When tetragonal SnZnAu2S4 (P-42c) is calculated with r²SCAN, the unit-cell volume (Z = 2) is 361.1 Å³. When Au$_5$Pd$_5$Ni$_2$ (C2/m, monoclinic) is calculated with r²SCAN, the unit-cell volume is 369.6 Å³ and the number of formula units Z is 2. We ran HSE06+D3(BJ) on ordered Hf$_{0.25}$Zr$_{0.75}$S$_2$ (Pm, monoclinic) and found that its unit-cell volume is 259.2 Å³, its number of atoms in the cell is 12 and its volume per atom is 21.60 Å³. We ran r²SCAN on Zn$_2$AuLa$_2$ (C2/m, monoclinic) and found that its unit-cell volume is 496.2 Å³ and its number of formula units Z is 4. We ran r²SCAN on Ru$_2$B$_3$ (P6$_3$/mmc, hexagonal) and found that its unit-cell volume is 93.60 Å³, its number of formula units Z is 2 and its volume per atom is 9.360 Å³. We ran PET-OMAD-S (machine-learned potential) on BaCl$_2$ (Pnma, orthorhombic) and found that its unit-cell volume is 340.9 Å³ and its number of formula units Z is 4. When TaTi$_5$ (P-1, triclinic) is calculated with HSE, the unit-cell volume (Z = 1) is 104.5 Å³. When HgAl2Se2Te2 (C2) is calculated with PET-OMat-S (machine-learned potential), the unit-cell volume (Z = 2) is 425.7 Å³ and the volume per atom is 30.41 Å³. We ran r2SCAN+rVV10 on SnLaNaSe$_4$ (Ama2, orthorhombic) and found that its unit-cell volume is 780.1 Å³ and its number of formula units Z is 4. We ran r2SCAN+D3(BJ)-ATM on SnTi$_2$Ba$_3$O$_9$ (Cmmm, orthorhombic) and found that its unit-cell volume (30 atoms) is 393.2 Å³ and its volume per atom is 13.11 Å³. We ran GAM on Pb2Ge3C (Cm) and found that its unit-cell volume is 320.8 Å³, its number of atoms in the cell is 12 and its volume per atom is 26.74 Å³. We ran r2SCAN+U on Co$_2$YKO$_5$ (P4/mmm, tetragonal) and found that its unit-cell volume (9 atoms) is 109.1 Å³. We ran GGA-PBEsol on Sn$_2$AgCsO$_3$ (C2, monoclinic) and found that its unit-cell volume (28 atoms) is 629.2 Å³. When ordered BaCaSnAs$_{1.5}$P$_{0.5}$ (Cm, monoclinic) is calculated with HSE, the unit-cell volume (20 atoms) is 599.6 Å³. When InAg$_5$Mg$_2$ (Pbam, orthorhombic) is calculated with r²SCAN, the unit-cell volume is 290.6 Å³, the number of atoms in the cell is 16 and the volume per atom is 18.16 Å³. We ran GGA-PBE on ordered In$_{0.5}$Ga$_{0.5}$As (R-3m, rhombohedral) and found that its unit-cell volume (hexagonal axes, 12 atoms) is 259.9 Å³. We ran HSEsol on PdRb$_2$As$_2$ (Cmcm, orthorhombic) and found that its unit-cell volume (Z = 4) is 600.8 Å³. When PbTlBr$_3$ (Pm-3m, cubic) is calculated with HSE, the unit-cell volume (Z = 1) is 206.8 Å³ and the volume per atom is 41.36 Å³. When Rh2CuTe (I4/mmm) is calculated with r²SCAN, the unit-cell volume (8 atoms) is 119.7 Å³. When YSe (P6$_3$mc, hexagonal) is calculated with BLYP (remark: doubtful: it relaxed to a cell whose proportions differ from the given one's by over 8%), the unit-cell volume is 137.6 Å³ and the number of atoms in the cell is 4. We ran r²SCAN on Y$_2$O$_5$C (Cmcm, orthorhombic) and found that its unit-cell volume (Z = 4) is 387.8 Å³ and its volume per atom is 12.12 Å³. We ran r²SCAN on CaBa$_2$SeO$_6$ (Fm-3m, cubic) and found that its unit-cell volume is 552.0 Å³ and its number of formula units Z is 4. We ran GGA-PBEsol on RhNaRb$_2$H$_6$ (P-3m1, trigonal) and found that its unit-cell volume is 175.7 Å³ and its number of formula units Z is 1. We ran r²SCAN on W$_4$B (P-4m2, tetragonal) and found that its unit-cell volume (Z = 16) is 1094 Å³. We ran r2SCAN+D4+SOC on ZnAgRbS$_2$ (C2/c, monoclinic) and found that its unit-cell volume (20 atoms) is 472.7 Å³ and its volume per atom is 23.63 Å³. We ran GGA-PBEsol on GaNaSe$_2$ (I-42d, tetragonal) and found that its unit-cell volume is 417.1 Å³ and its number of formula units Z is 4. We ran HSE on V$_3$PO$_7$ (R3m, rhombohedral) and found that its unit-cell volume (hexagonal axes) is 384.2 Å³ and its number of formula units Z is 3. We ran PET-OMAD-S (machine-learned potential) on InYSe$_2$ (R-3m, rhombohedral) and found that its unit-cell volume (hexagonal axes, Z = 3) is 326.8 Å³. We ran r2SCAN+rVV10 on Na2CaSbH (P4/mmm) and found that its unit-cell volume (5 atoms) is 106.6 Å³. We ran HSEsol on SnTiRh$_2$ (I4/mmm, tetragonal) and found that its unit-cell volume is 119.8 Å³, its number of atoms in the cell is 8 and its volume per atom is 14.97 Å³. When Hg4ZnTe5 (R3m) is calculated with BLYP, the unit-cell volume (hexagonal axes) is 1136 Å³ and the number of atoms in the cell is 30. We ran rSCAN on SiGeO$_4$ (Cmmm, orthorhombic) and found that its unit-cell volume is 102.7 Å³ and its number of formula units Z is 2.